Calculated properties

Pd2HfGa (Fm-3m)
functional: PET-OMATPES (a learned potential that was trained on r2SCAN), at its own relaxed structure and not DFT's
volume of the unit cell (16 atoms): 258.6 Å³

Ti2GeSi3 (C222)
functional: DFT-PBEsol
volume of the unit cell: 342.2 Å³
number of formula units Z: 4

Ni4Si3Ge (No. 6)
functional: PET-OMat-S (machine-learned potential)
volume of the unit cell: 99.98 Å³
number of formula units Z: 1
volume per atom: 12.50 Å³

LuZr2O5F (No. 44)
functional: r2SCANh
volume of the unit cell: 206.6 Å³
number of atoms in the cell: 18

ZrPtPdIn (No. 216)
functional: DFT (LDA)
volume of the unit cell: 273.0 Å³
number of formula units Z: 4
volume per atom: 17.07 Å³

BaCoCl4 (No. 141)
functional: r2SCAN+U+rVV10
volume of the unit cell: 754.6 Å³
number of atoms in the cell: 24
volume per atom: 31.44 Å³

Sr2YMnS5 (No. 36)
functional: DFT-r2SCAN
volume of the unit cell (36 atoms): 860.8 Å³

Sr2SiO4 (P21/m)
functional: MACE-MPA-0 (machine-learned potential)
volume of the unit cell (Z = 2): 217.0 Å³

Ca4GdO(BO3)3 (GdCOB) (No. 8)
functional: DFT-PBE
volume of the unit cell (36 atoms): 461.9 Å³

NaCaP (No. 189)
functional: DFT-r2SCAN
volume of the unit cell: 203.8 Å³
number of formula units Z: 3
volume per atom: 22.64 Å³

In2Al5P7 (R3m)
functional: GFN1-xTB (tight binding)
volume of the unit cell (hexagonal axes): 961.0 Å³
number of atoms in the cell: 42
volume per atom: 22.88 Å³

CsScMo2O8 (cesium scandium molybdate) (No. 164)
functional: DFT-PBE
volume of the unit cell: 251.5 Å³
number of formula units Z: 1

BeCN2 (P63mc)
functional: r2SCAN+rVV10
volume of the unit cell: 71.44 Å³
number of atoms in the cell: 8
volume per atom: 8.930 Å³

L12 FePt3 (Pm-3m)
functional: DFT-PBEsol
remark: not the ground state
volume of the unit cell (4 atoms): 57.35 Å³
volume per atom: 14.34 Å³

CaMg2Bi2 (No. 164)
functional: DFT-r2SCAN
volume of the unit cell (Z = 1): 150.4 Å³

Zr4PtCu (No. 97)
functional: EAM (force field)
volume of the unit cell: 235.0 Å³
number of formula units Z: 2

Ag2HfCl6 (No. 148)
functional: DFT-r2SCAN
volume of the unit cell (hexagonal axes, 27 atoms): 678.0 Å³

Lu2ZnS4 (No. 164)
functional: r2SCAN+rVV10
volume of the unit cell (Z = 10): 1554 Å³
volume per atom: 22.20 Å³

LiAlSi2O6 (No. 15)
functional: DFT-r2SCAN
volume of the unit cell: 389.2 Å³
number of atoms in the cell: 40
volume per atom: 9.730 Å³

Ge3Si3N8 (R3)
functional: PET-OMat-S (machine-learned potential)
volume of the unit cell (hexagonal axes): 448.4 Å³
number of atoms in the cell: 42

Cr8O21 (No. 2)
functional: DFT-r2SCAN
volume of the unit cell (29 atoms): 403.4 Å³

RhCu3 (No. 187)
functional: MACE-MPA-0 (machine-learned potential)
volume of the unit cell (Z = 1): 51.13 Å³

TaNbC2 (No. 51)
functional: DFT-PBE
volume of the unit cell: 105.6 Å³
number of formula units Z: 2

Nb4SbAsP2 (No. 7)
functional: DFT-PBEsol
volume of the unit cell: 275.7 Å³
number of formula units Z: 2